First-principles data

When CuNi<sub>6</sub>S<sub>8</sub> in No. 148 is calculated with r2SCAN+SOC, the orbital moments (spins along c, Ni) is 0.016 μB.

We ran DFT-HSE06 on CsTl2MgCl5 in Immm and found that its calculated least direct gap is 4.69 eV, its calculated band gap with spin-orbit coupling is 4.43 eV and its calculated least direct gap with spin-orbit coupling is 4.43 eV.

We ran DFT-r2SCAN on Sr2MgIn3Sn4 in P-4m2 and found that its states at the Fermi level is 0.28 per eV per atom.

We ran r2SCAN+rVV10 with HSE06 band edges on a film of I4<sub>1</sub>/amd ZrSiO<sub>4</sub>(100) on F-43m BAs(111)B and found that its valence offset (film less substrate) is -4.94 eV and its conduction offset (film less substrate) is -0.21 eV.

We ran DFT-r2SCAN on V<sub>3</sub>S<sub>4</sub> in No. 176 and found that its mean phonon frequency (V) is 207 cm-1 and its mean phonon frequency (S) is 281 cm-1.

When Ge<sub>i</sub> in Al<sub>4</sub>GeO<sub>8</sub> in No. 12 (in the growth regime where the defect forms most readily) is calculated with r2SCAN with HSE06 band edges (remark: further charges may be stable), the formation energy with Fermi level in mid gap is 3.00 eV.

When the LaAlO<sub>3</sub>–NaTaO<sub>3</sub> heterointerface grown on LaAlO<sub>3</sub>(001) is calculated with a dielectric-dependent hybrid+SOC, the hole barrier from the first layer into the second is 0.281 eV, the calculated first layer's gap is 5.680 eV and the calculated second layer's gap is 4.474 eV.

When Ag2MnAlS4 in I-4 is calculated with DFT-HSE06, the calculated gap of one spin is 3.70 eV.

We ran DFT-HSE06 on Li<sub>6</sub>NI<sub>3</sub> in No. 164 and found that its formation energy is -0.95 eV/atom.

We ran DFT-r2SCAN on PbMgCd2Zn2Se6 in Cm and found that its mean electronic relative permittivity is 6.629 and its long-wavelength refractive index (mean over directions) is 2.575.

When GdCuO<sub>3</sub> in No. 62 is calculated with DFT-r2SCAN, the Neel temperature is 1.6 K, the mean field temperature is 4.4 K, the Curie Weiss temperature is -5.0 K, the magnon bandwidth is 0.34 meV and the fastest magnon speed is 0.16 km/s.

We ran DFT-r2SCAN on TiNbMn<sub>2</sub> in No. 123 and found that its unscreened plasma energy of free electrons is 5.55 eV, its least unscreened plasma energy over polarisations is 5.47 eV, its lowest plasmon is 10.79 eV, its sunlight absorbed by an opaque piece is 42 %, its daylight through a 10 nm film is 12 % and its width of hyperbolic range is 0.00 eV.

When GeC in No. 136 is calculated with PET-OMat-S (machine-learned potential), the mean lattice thermal conductivity at 300 K is 155.0 W/(m K), the lattice thermal conductivity across the c axis at 300 K is 134.0 W/(m K), the lattice thermal conductivity along the c axis at 300 K is 197.0 W/(m K) and the mean lattice thermal conductivity at 300 K with a single isotope of each element is 234.3 W/(m K).

We ran DFT-r2SCAN on MnNi<sub>2</sub>Pt in No. 119 and found that its sizes of spin moments (with spin-orbit coupling, Mn) is 3.71 μB.

We ran r2SCAN+rVV10 on NaBaTaSe4 in P21/m and found that its mean Bader basin volume (Na) is 10.4 Å³, its mean Bader basin volume (Ba) is 27.9 Å³, its mean Bader basin volume (Ta) is 15.7 Å³ and its mean Bader basin volume (Se) is 39.0 Å³.

When Mg<sub>2</sub>SnSiP<sub>4</sub> in No. 82 is calculated with GW (G0W0@r2SCAN), the calculated band gap is 2.57 eV.